Crystal  Space group  Method  Result
orthorhombic BaGeOF4  Pbcm, No. 57  r²SCAN  nearest neighbours (Ge–F) 1.80 Å; nearest neighbours (Ge–O) 1.81 Å; nearest neighbours (Ba–F) 2.62 Å
triclinic C24H30Ho2O18P6  P-1, No. 2  r2SCAN+rVV10  nearest neighbours (H–O) 0.99 Å; nearest neighbours (H–C) 1.08 Å; nearest neighbours (C–C) 1.39 Å; nearest neighbours (P–O) 1.51 Å; nearest neighbours (Ho–O) 2.17 Å
orthorhombic YZrRh  Pnma, No. 62  r²SCAN  nearest neighbours (Zr–Rh) 2.58 Å; nearest neighbours (Y–Rh) 2.81 Å
tetragonal ZrTi2AuO  P4/mmm, No. 123  r²SCAN  nearest neighbours (Ti–O) 2.07 Å; nearest neighbours (Zr–O) 2.22 Å; nearest neighbours (Zr–Au) 2.93 Å
hexagonal RuTa4S8  P63/mmc, No. 194  r²SCAN  nearest neighbours (Ru–S) 2.40 Å; nearest neighbours (Ta–S) 2.44 Å
hexagonal LaZnSn  P-6m2, No. 187  r²SCAN  nearest neighbours (Zn–Sn) 2.60 Å; nearest neighbours (La–Zn) 3.44 Å
orthorhombic TiPtGa2  Cmcm, No. 63  r²SCAN  nearest neighbours (Ga–Ga) 2.49 Å; nearest neighbours (Pt–Ga) 2.51 Å; nearest neighbours (Ti–Pt) 2.72 Å
monoclinic La2W2C3  C2/m, No. 12  r²SCAN  nearest neighbours (W–C) 2.05 Å; nearest neighbours (La–C) 2.59 Å
rhombohedral FeTi2(PO4)3  R-3c, No. 167  r2SCAN+U  nearest neighbours (P–O) 1.52 Å; nearest neighbours (Ti–O) 1.92 Å; nearest neighbours (Fe–O) 2.18 Å
triclinic C18H12F4MnN2O6  P-1, No. 2  r2SCAN+rVV10  nearest neighbours (H–O) 0.98 Å; nearest neighbours (H–C) 1.08 Å; nearest neighbours (C–O) 1.25 Å; nearest neighbours (C–F) 1.34 Å; nearest neighbours (N–C) 1.34 Å; nearest neighbours (C–C) 1.38 Å
tetragonal Y5CS4  I4/mmm, No. 139  r²SCAN  nearest neighbours (Y–C) 2.39 Å; nearest neighbours (Y–S) 2.73 Å
cubic ordered Mg0.75Zn0.25Te  P-43m, No. 215  r2SCAN+rVV10  nearest neighbours (Zn–Te) 2.66 Å; nearest neighbours (Mg–Te) 2.78 Å